Within a learned potential, Ga11Sb11Te21.1Se56.9 glass is found to have a specific mass of 5.006 g/cc and a number density n of 32.453 atoms/nm³.

Sc3Ta2Ti (P4mm, no. 99) was studied in DFT-r2SCAN, where its volumetric mass density equals 7.01 g/cc, its decomposition energy ΔE_d (compound minus competing phases) equals 111 meV atom⁻¹, its cohesion energy equals 5.34 eV atom⁻¹ and its electronic density of states at the Fermi level N(E_F) equals 1.17 per eV per atom.

Within r²SCAN+rVV10, Ca2S4Sn (P2/m, no. 10) is found to have a volumetric mass density of 3.39 g/cc, a decomposition energy ΔE_d (compound minus competing phases) of 229 meV atom⁻¹ and a cohesion energy of 4.30 eV atom⁻¹. Measurements on Ca2S4Sn (orthorhombic, Pnma) find a density of 2.9256 g/cm³ (calculated from X-ray cell).

AgIn2NaTe4 (Amm2, no. 38) was studied in DFT-PBEsol, where its volumetric mass density equals 5.206 g/cc and its average nearest-neighbor distance ⟨d_NN⟩ equals 2.796 angstrom.

Within DFT-r2SCAN, CuF6ScSr (C2/m, no. 12) is found to have a volumetric mass density of 3.39 g/cc, a decomposition energy ΔE_d (compound minus competing phases) of 142 meV atom⁻¹ and a cohesion energy of 5.15 eV atom⁻¹.

Cu2ScTe3 (C2/m) was studied in r²SCAN+rVV10, where its volumetric mass density equals 6.24 g/cc, its decomposition energy ΔE_d (compound minus competing phases) equals 9 meV atom⁻¹, its cohesion energy equals 3.97 eV atom⁻¹ and its electronic density of states at the Fermi level N(E_F) equals 0.38 per eV per atom.

Within DFT (LDA), Au4LiY (F-43m, no. 216) is found to have a volumetric mass density of 13.13 g/cc, a decomposition energy ΔE_d (compound minus competing phases) of 137 meV atom⁻¹ and an electronic density of states at the Fermi level N(E_F) of 0.41 per eV per atom.

As4Rh7Y3 (C2/m, no. 12) was studied in DFT-r2SCAN, where its volumetric mass density equals 9.08 g/cc, its decomposition energy ΔE_d (compound minus competing phases) equals -30 meV atom⁻¹, its cohesion energy equals 5.41 eV atom⁻¹ and its electronic density of states at the Fermi level N(E_F) equals 0.59 per eV per atom.

fcc B6Fe23 was studied in DFT-r2SCAN, where its volumetric mass density equals 7.44 g/cc, its decomposition energy ΔE_d (compound minus competing phases) equals 33 meV atom⁻¹, its cohesion energy equals 5.10 eV atom⁻¹ and its electronic density of states at the Fermi level N(E_F) equals 0.51 per eV per atom. As measured, it has a density of 7.38 g/cm³ (cubic).

NiGe (C2/m) was studied in DFT-r2SCAN, where its volumetric mass density equals 8.052 g/cc, its average nearest-neighbor distance ⟨d_NN⟩ equals 2.333 angstrom, its a-axis lattice constant equals 8.070 angstrom, its cell length b equals 3.126 angstrom, its lattice parameter c equals 5.833 angstrom and its ∠(a, c) of the conventional cell equals 132.6 °.

Within DFT-r2SCAN, NO2Sc3 (Immm, no. 71) is found to have a volumetric mass density of 4.51 g/cc, a decomposition energy ΔE_d (compound minus competing phases) of 17 meV atom⁻¹, a cohesion energy of 6.66 eV atom⁻¹ and an electronic density of states at the Fermi level N(E_F) of 0.30 per eV per atom.

Within DFT-r2SCAN, P2WO6 (C2/m) is found to have a volumetric mass density of 4.310 g/cc, an average nearest-neighbor distance ⟨d_NN⟩ of 1.670 angstrom, an a-axis lattice constant of 16.29 angstrom, a cell length b of 3.691 angstrom, a lattice parameter c of 8.886 angstrom and a ∠(a, c) of the conventional cell of 99.74 °.

Within DFT-r2SCAN, non-crystalline Fe79W13Ta8 (remark: a learned potential made the glass) is found to have a gravimetric density of 10.594 g/cc, a mean coordination number of 12.71, an average bond length of 2.653 angstrom and a formation energy of 0.209 eV atom⁻¹.

Sb20Se80 glass was studied in r²SCAN+rVV10, where its specific mass equals 4.78 g/cc.

Within r²SCAN+rVV10, luzonite-type In3GaAs4 (P-43m) is found to have a volumetric mass density of 5.56 g/cc, a decomposition energy ΔE_d (compound minus competing phases) of 15 meV atom⁻¹ and a cohesion energy of 3.27 eV atom⁻¹.

Ba7CuF48Ir8 (P1, no. 1) was studied in DFT-r2SCAN, where its volumetric mass density equals 6.30 g/cc, its decomposition energy ΔE_d (compound minus competing phases) equals 21 meV atom⁻¹ and its cohesion energy equals 4.41 eV atom⁻¹.

ZnNbN (Pnma) was studied in DFT-r2SCAN, where its volumetric mass density equals 7.15 g/cc, its decomposition energy ΔE_d (compound minus competing phases) equals 429 meV atom⁻¹, its cohesion energy equals 4.69 eV atom⁻¹ and its electronic density of states at the Fermi level N(E_F) equals 0.19 per eV per atom.

As7Sb7Te86 glass was studied in r²SCAN+rVV10 (remark: a learned potential made the glass), where its gravimetric density equals 5.767 g/cc, its E-modulus equals 20.833 GPa, its mean coordination number equals 2.453, its average bond length equals 2.840 angstrom and its formation energy equals 0.102 eV atom⁻¹.

Within r²SCAN+rVV10, InGa4As4P (R3m) is found to have a volumetric mass density of 5.21 g/cc, a decomposition energy ΔE_d (compound minus competing phases) of 20 meV atom⁻¹ and a cohesion energy of 3.48 eV atom⁻¹.

ordered MnCoPtAl0.5Ga0.5 (P-4m2, no. 115) (1/1 SL) was studied in DFT-PBEsol, where its volumetric mass density equals 11.45 g/cc, its average nearest-neighbor distance ⟨d_NN⟩ equals 2.557 angstrom, its a-axis lattice constant equals 4.184 angstrom, its lattice parameter c equals 5.918 angstrom, its mean nearest-neighbour (NN) distance of aluminum for a coordination number of 8 equals 2.557 angstrom and its mean nearest-neighbour (NN) distance of gallium for a coordination number of 8 equals 2.567 angstrom.

Within DFT-r2SCAN, Cu3InO3 (P-1, no. 2) is found to have a volumetric mass density of 6.79 g/cc, a decomposition energy ΔE_d (compound minus competing phases) of 90 meV atom⁻¹ and a cohesion energy of 4.13 eV atom⁻¹.

BiHgSb (P3m1, no. 156) was studied in DFT-r2SCAN, where its volumetric mass density equals 9.22 g/cc, its decomposition energy ΔE_d (compound minus competing phases) equals 56 meV atom⁻¹, its cohesion energy equals 1.72 eV atom⁻¹ and its electronic density of states at the Fermi level N(E_F) equals 0.28 per eV per atom.

Within DFT-r2SCAN, ordered AgGa0.5Al0.5O2 (Pc, no. 7) is found to have a volumetric mass density of 5.93 g/cc, a decomposition energy ΔE_d (compound minus competing phases) of 90 meV atom⁻¹ and a cohesion energy of 4.65 eV atom⁻¹.

FeW (Pm-3m, no. 221) was studied in DFT-r2SCAN, where its volumetric mass density equals 14.59 g/cc, its decomposition energy ΔE_d (compound minus competing phases) equals 243 meV atom⁻¹, its cohesion energy equals 6.07 eV atom⁻¹ and its electronic density of states at the Fermi level N(E_F) equals 0.48 per eV per atom.